| formula | symmetry | theory | conduction-band effective mass [m0] |
|---|---|---|---|
| tetragonal LaSb₂O₄Cl | P4/mmm, #123 | r²SCAN | 0.30 |
| triclinic Li₂CdFeF₆ | P1, #1 | r2SCAN+U | 0.58 |
| tetragonal La₂Co₂O₇ | I4̄, #82 | r2SCAN+U | 1.20 |
| Ba3B2N4 | P212121 | r²SCAN | 1.20 |
| tetragonal Li₂Bi₂O₂SSe | P4mm, #99 | rVV10 | 0.30 |
| 1T-Lu₂CCl₂ | - | PBEsol+U+SOC | 0.39 |
| monoclinic Ag₂Ga₂TeSe₃ | C2, #5 | r2SCAN+rVV10 | 0.10 |
| trigonal CdNiRhF₆ | P3̄1c, #163 | r2SCAN+U | 4.10 |
| orthorhombic CaMgSnAs₂ | Cmc2₁, #36 | r2SCAN+rVV10 | 0.27 |
| triclinic LiEuP₃O₉ | P1̄, #2 | r²SCAN | 0.53 |
| monoclinic Ba₂CaNpO₆ | P2₁/c, #14 | r²SCAN | 13.00 |
| orthorhombic Ca₃PbSe₄ | Pmmm, #47 | r2SCAN, without spin-orbit coupling, over all directions | 0.23 |